Simulation summary

rhombohedral Na2Sn(BO3)2 [R-3] by r2SCAN+SOC → r2SCAN E_g w/ SOC 4.16 eV
monoclinic Ce2MgN2Se2 [C2/m] by r2SCAN+SOC → r2SCAN E_g w/ SOC 0.77 eV
tetragonal LaPd2F11 [I4/mcm] by r2SCAN+SOC → r2SCAN E_g w/ SOC 1.73 eV
monoclinic KH4C2PO6 [P21] by r2SCAN+SOC → r2SCAN E_g w/ SOC 5.75 eV